As₄Ca₂IrPd₃ (space group #115)
functional: DFT (r2SCAN)
wavelength (dip in reflectance): 440 nm
reflectance (dip in reflectance): 32 %

AlPd₂Zr₂ (space group #15)
functional: DFT (r2SCAN)
wavelength (dip in reflectance): 440 nm
reflectance (dip in reflectance): 42 %

HSiSr (space group #166)
functional: DFT (r2SCAN)
wavelength (dip in reflectance): 440 nm
reflectance (dip in reflectance): 29 %

Li2RhPtCd2In2 (space group P-4m2)
functional: DFT (r2SCAN)
wavelength (dip in reflectance): 470 nm
reflectance (dip in reflectance): 41 %

NbRh2Pd2 (space group Cmcm)
functional: DFT (r2SCAN)
wavelength (dip in reflectance): 650 nm
reflectance (dip in reflectance): 62 %

CaLaIr (space group Pnma)
functional: DFT (r2SCAN)
wavelength (dip in reflectance): 650 nm
reflectance (dip in reflectance): 37 %

Ge₂HfRh₃ (space group #194)
functional: DFT (r2SCAN)
wavelength (dip in reflectance): 450 nm
reflectance (dip in reflectance): 44 %

AuO₂PdRb₅ (space group #123)
functional: r2SCAN+rVV10
wavelength (dip in reflectance): 580 nm
reflectance (dip in reflectance): 7 %